Computed values

Compound & Space group & System & expt. & Method & Remark & Formation energy [eV atom⁻¹] \\
\hline
CsIBr & Cm & Cm order with 25% unlike pairs & - & r2SCAN meta-GGA & - & -1.4 \\
CoCO3 & R-3c & - & formation enthalpy = -713 kJ/mol (298 K) & LAK & - & -1.5 \\
Zn3Ga & Pm-3m & - & - & r2SCAN meta-GGA & - & 0.1 \\
TiAuP & P21/m & - & - & r²SCAN+rVV10 & - & -0.8 \\
CsTlCaF6 & Imma & - & - & r2SCAN meta-GGA & - & -3.0 \\
Ba2AgSbO6 & I4/m & - & - & revTPSS & doubtful: it includes the strain energy of another functional's geometry & -1.8 \\
Pb2MgIrO6 & P21/c & - & - & r2SCAN meta-GGA & - & -1.4 \\
Ta3Ti3N4 & P4mm & - & - & PET-OMat-S (machine-learned potential) & - & -1.1 \\
Al15Ti8NbO40 & Pm & spin polarisation off & - & HSE06 hybrid DFT & - & -3.1 \\
La3N & P63/mcm & - & - & r²SCAN+rVV10 & - & -0.7 \\
Zn16PbSn7Si8P32 & P-4 & - & - & r²SCANh & - & -0.3 \\
Y2Mg2In & R-3m & - & - & r2SCAN meta-GGA & - & -0.3 \\
In2S2Se & Immm & - & - & rev-vdW-DF2 & - & -0.5 \\
SrMg2Zn6 & Immm & - & - & r2SCAN meta-GGA & - & -0.1 \\
RaSm2Mo4O16 & C2/c & - & - & HSE06 hybrid DFT & - & -2.5 \\
Ti3Te4 & C2/m & - & - & r²SCAN+rVV10 & - & -0.9 \\
UBiTe & P4/nmm & - & - & DFT-LDA & doubtful: it includes the strain energy of another functional's geometry & -0.3 \\
SrLaInSn & F-43m & - & - & r2SCAN meta-GGA & - & -0.6 \\
Ni3Cr2Sb(PO4)6 & R3 & - & - & r²SCAN+U & - & -2.1 \\
VCoRuSn & F-43m & - & - & r2SCAN meta-GGA & - & -0.2 \\
RbKTl2Au4Te4 & C2/m & - & - & PET-MAD-S 1.6 (machine-learned potential) & - & -0.5 \\
YCu3Ti4O12 & Im-3 & - & - & r2SCAN meta-GGA & - & -2.7 \\
Pt2Zn & P2/m & - & - & r2SCAN meta-GGA & - & -0.4 \\
V3Cr5Ag2 & P4/nmm & - & - & r2SCAN meta-GGA & - & 0.0 \\